compound, space group, system, method, lowest optical phonon frequency at Γ (imaginary shown as negative) [cm^-1]
Ti2VSn, P4/mmm, -, hybrid DFT (HSE06), 159.5
Pd5In, "R32, No. 155", -, DFT-PBEsol, 81.42
CrMo2Mn6Si3, "C2/m, No. 12", -, SevenNet-l3i5 (machine-learned potential), 74.45
Al7PSb6, I-4m2, -, DFT-PBEsol, 41.58
In4BiSb2Se, "I-42m, No. 121", "biaxial ε_∥ = +2%, (100) plane", DFT-PBEsol, 30.22
CaAl2O4, "P21/m, No. 11", "biaxial ε_∥ = -0.8%, (001) plane", DFT (r2SCAN), 162.8
B2NP, "P-4m2, No. 115", "+3% (110) biaxial strain, out-of-plane dimension fixed", DFT (r2SCAN), 250.3
HfSn4S6Se4, "P3m1, No. 156", "biaxial ε_∥ = -0.75%, (0001) plane", rVV10, 13.33
Ti3ZnCo2, "P4/mmm, No. 123", -, DFT-PBEsol, 89.16
Zn4Se3Te, "Pmm2, No. 25", +3.6% shear deformation between [100] and [001], r²SCAN+rVV10, 52.53
Ce2N2Te, "P-3m1, No. 164", -, hybrid DFT (HSE06), 100.2
Pb2CdSeO6, "Fm-3m, No. 225", -, DFT-PBEsol, -172.6
Y2Pt4CdGa, P-3m1, -, PET-OMat-S (machine-learned potential), 52.37
Na2CdGeS4, I-42m, -, DFT-PBEsol, 58.22
In2GeS, "I-42d, No. 122", -, DFT-PBEsol, 47.11
GeSi3, "C2/m, No. 12", -, DFT (r2SCAN), 99.86